r²SCAN gives La6Ge3N2 in I4/mmm a volume of the unit cell (22 atoms) of 600.8 Å³. r2SCAN+rVV10 predicts that LaBiSb in Cmce has a cell volume (24 atoms) of 766.8 Å³. GGA-PBEsol predicts that NiAs-type PtSn has a cell volume V (4 atoms) of 80.12 Å³. GGA-PBEsol predicts that Mg3Ga in Pm-3m has a volume of the conventional unit cell (4 atoms) of 80.10 Å³. GGA-PBEsol gives SrAgTeI in P4/nmm a conventional cell volume (Z = 2) of 243.2 Å³. GGA-PBEsol predicts that LiTiZnGa in Pmmm has a volume of the conventional unit cell of 58.94 Å³ and a number of atoms in the cell of 4. GGA-PBEsol gives indium(III) nitride a unit cell volume (Z = 2) of 62.00 Å³. r²SCAN gives trisilicon tetranitride in Pnma a unit cell volume of 237.4 Å³, a number of atoms in the cell of 28 and a volume per atom of 8.480 Å³.